HSE06 hybrid DFT predicts that monoclinic K2UZr2S6 [C2/m] has a calculated band-gap energy of 0.00 eV. r2SCAN meta-GGA predicts that tetragonal LaIr2GaGe [P4/nmm] has an average volume of lanthanum atoms by Bader partitioning of 20.2 Å3, an average volume of iridium atoms by Bader partitioning of 22.6 Å3, an average volume of gallium atoms by Bader partitioning of 13.8 Å3 and an average volume of germanium atoms by Bader partitioning of 14.4 Å3. r2SCAN meta-GGA predicts that the hexagonal VCo3Ni3(10-10) surface [P63/m] (11.4 Å slab) (remark: doubtful) has a magnetic moment per atom of 0.84 μ_B/atom. r2SCAN meta-GGA predicts that tetragonal Zr2Pd2GaSb [I-42d] has a wavenumber of the most intense infrared band of 195 cm^-1, an absolute infrared intensity of the most intense band of 353 km/mol, a total infrared absorption intensity of 1134 km/mol and a highest polar LO phonon frequency of 230 cm^-1.